First-principles data

| Crystal | Symmetry | Case | Theory | Result |
|---|---|---|---|---|
| B2NP | Cm, no. 8 | +1.5% uniaxial deformation along [010] | LDA | strain energy 3.282 meV per atom; axial stress under uniaxial loading (tensile positive) 7.460 GPa |
| bcc Ba | - | -1.2% uniaxial deformation along [111] | PET-MAD-S 1.6 (machine-learned potential) | strain energy 0.525 meV per atom; axial stress under uniaxial loading (tensile positive) -0.228 GPa |
| beta-Ga2O3 | - | (001)-plane biaxial strain: +4.5% | MACE-MPA-0+D3(BJ) (machine-learned potential) | strain energy 41.59 meV per atom; half-trace of the in-plane stress tensor (compression negative) 13.11 GPa |
| C | R-3m | +2% biaxial strain in the (0001) plane, other dimensions held | rev-vdW-DF2 | strain energy 25.27 meV per atom; half-trace of the in-plane stress tensor (compression negative) 22.16 GPa |
| KTaO3 | Pm-3m | -2.4% biaxial strain in the (001) plane | GGA-PBEsol | strain energy 25.85 meV per atom; half-trace of the in-plane stress tensor (compression negative) -14.03 GPa |
| wurtzite AlN | P63mc | +1% biaxial strain in the (0001) plane, other dimensions held | MEAM (force field) | strain energy 3.374 meV per atom; half-trace of the in-plane stress tensor (compression negative) 5.035 GPa |
| AlInP2 | P-4m2, no. 115 | +0.8% uniaxial deformation along [110] | GGA-PBE | strain energy 0.293 meV per atom; axial stress under uniaxial loading (tensile positive) 0.571 GPa |
| orthorhombic FeSe2 | - | [001] axis strained by +2%, remaining dimensions unchanged | GGA-PBEsol | strain energy 4.897 meV per atom; axial stress under uniaxial loading (tensile positive) 4.995 GPa |